Computed values

Formula & Space group & Method & Result \\
\hline
MnLiSb & F-43m & r2SCAN+rVV10 & volume of the conventional unit cell 256.0 Å³; number of atoms in the cell 12 \\
ZrCl$_4$ & P2/c & PBE+D3(BJ) & volume of the conventional unit cell 272.4 Å³; number of formula units Z 2; volume per atom 27.24 Å³ \\
Ca3YCoHf6Ti5O28 & P1 & r2SCAN+rVV10 & volume of the conventional unit cell (Z = 1) 506.4 Å³ \\
KBaWN3 & Cmce & HSE06 & volume of the conventional unit cell 965.3 Å³; number of formula units Z 8 \\
Ta2NbC3 & Immm & r2SCAN & volume of the conventional unit cell 133.9 Å³; number of formula units Z 2 \\
Pb$_5$Hg$_{11}$Ca$_2$ & P-62m & r2SCAN & volume of the conventional unit cell 486.7 Å³; number of formula units Z 1 \\
SnCd$_2$O$_4$ & C2/m & PBEsol & volume of the conventional unit cell 187.3 Å³; number of formula units Z 2 \\
Sc6HfTi3N8 & Cm & PBEsol & volume of the conventional unit cell (36 atoms) 426.6 Å³ \\